Calculated properties

When FeCo7Ni4 in P-1 is calculated with r2SCAN, the energy above hull is 46 meV/atom, the cohesive energy is 4.71 eV/atom, the states at Fermi level is 0.71 per eV per atom, the unenhanced Sommerfeld coefficient is 20.0 mJ/(mol K²) and the density is 8.93 g/cm³. When PtHf2As in P21/m is calculated with r2SCAN, the energy above hull is 102 meV/atom, the cohesive energy is 6.40 eV/atom, the states at Fermi level is 0.38 per eV per atom, the unenhanced Sommerfeld coefficient is 3.60 mJ/(mol K²), the density is 13.87 g/cm³ and the formation energy with spin-orbit coupling is -1.086 eV/atom. When Pt3Ni2Ta3 in Immm is calculated with r2SCAN, the energy above hull is 85 meV/atom, the cohesive energy is 6.81 eV/atom, the states at Fermi level is 0.80 per eV per atom, the unenhanced Sommerfeld coefficient is 15.12 mJ/(mol K²), the density is 17.49 g/cm³ and the formation energy with spin-orbit coupling is -0.528 eV/atom. We ran r2SCAN on GaAu5Mg4 in P4/mmm and found that its energy above hull is 38 meV/atom, its cohesive energy is 3.18 eV/atom, its states at Fermi level is 0.28 per eV per atom, its unenhanced Sommerfeld coefficient is 6.7 mJ/(mol K²), its density is 10.98 g/cm³ and its formation energy with spin-orbit coupling is -0.508 eV/atom. We ran PBEsol+DMFT on a (001) slab of TiHfGe in I4/mmm (22.1 Å slab) and found that its electronic heat capacity coefficient γ is 8.964 mJ/(mol K²). We ran r2SCAN on AgNiTi4 in P4/mmm and found that its energy above hull is 0.0 meV/atom, its cohesive energy is 4.54 eV/atom, its states at Fermi level is 0.68 per eV per atom, its unenhanced Sommerfeld coefficient is 9.60 mJ/(mol K²) and its density is 6.27 g/cm³. We ran r2SCAN on In2Sr3GeSi in Imm2 and found that its energy above hull is 53 meV/atom, its cohesive energy is 3.25 eV/atom, its states at Fermi level is 0.26 per eV per atom, its unenhanced Sommerfeld coefficient is 4.27 mJ/(mol K²) and its density is 4.63 g/cm³. We ran r2SCAN on ZnIrTi2 in Cmcm and found that its energy above hull is 49 meV/atom, its cohesive energy is 5.08 eV/atom, its states at Fermi level is 0.80 per eV per atom, its unenhanced Sommerfeld coefficient is 7.56 mJ/(mol K²), its density is 9.82 g/cm³ and its formation energy with spin-orbit coupling is -0.591 eV/atom. When Al2Mg2BaN4 in Cm is calculated with r2SCAN, the isochoric heat capacity (50 K) is 18.0 J/(mol K), the isochoric heat capacity (100 K) is 53.1 J/(mol K), the isochoric heat capacity (200 K) is 121.5 J/(mol K), the isochoric heat capacity (298 K) is 162.0 J/(mol K), the isochoric heat capacity (600 K) is 205.2 J/(mol K) and the isochoric heat capacity (1000 K) is 216.9 J/(mol K). We ran r2SCAN on the Ni2Al3 phase and found that its volume change on forming from the elements is -1.73 %, its heat of formation is -309.30 kJ/mol, its energy above competing phases is -12.45 kJ/mol, its Young's modulus is 244.400 GPa, its bulk modulus is 145.4 GPa and its shear modulus is 100.200 GPa. When InAu9Ag2 in P4/mmm is calculated with r2SCAN, the energy above hull is 7 meV/atom, the cohesive energy is 3.33 eV/atom, the states at Fermi level is 0.28 per eV per atom, the unenhanced Sommerfeld coefficient is 7.8 mJ/(mol K²), the density is 16.4 g/cm³ and the formation energy with spin-orbit coupling is -0.079 eV/atom. When SnAu4P10 in R3m is calculated with r2SCAN, the vibrational entropy (50 K) is 76 J/(mol K), the vibrational entropy (100 K) is 174 J/(mol K), the vibrational entropy (200 K) is 334 J/(mol K), the vibrational entropy (298 K) is 456 J/(mol K), the vibrational entropy (600 K) is 698 J/(mol K) and the vibrational entropy (1000 K) is 884 J/(mol K). When cubic SnBaO3 is calculated with r²SCAN, harmonic, at constant volume, the harmonic heat capacity at 298 K by r2SCAN is 103.0 J/(mol K). When Hf2GeN in P63/mmc is calculated with r²SCAN, harmonic, the ratio of the lowest phonon gap's upper edge to its lower (1 if there is no gap) by r2SCAN is 1.21, the zero-point energy by r2SCAN is 42.2 meV per atom and the vibrational entropy at 298 K by r2SCAN is 120.0 J/(mol K). When ScCo in Pm-3m is calculated with r2SCAN, the vibrational entropy (50 K) is 2.8 J/(mol K), the vibrational entropy (100 K) is 15.0 J/(mol K), the vibrational entropy (200 K) is 39.8 J/(mol K), the vibrational entropy (298 K) is 57.6 J/(mol K), the vibrational entropy (600 K) is 91.0 J/(mol K) and the vibrational entropy (1000 K) is 116.2 J/(mol K). When a (100) film of WRh2Cu (about 8 Å thick ({110} on the underlying tetragonal axes)) is calculated with PBEsol+DMFT, the electronic heat capacity coefficient γ is 13.832 mJ/(mol K²).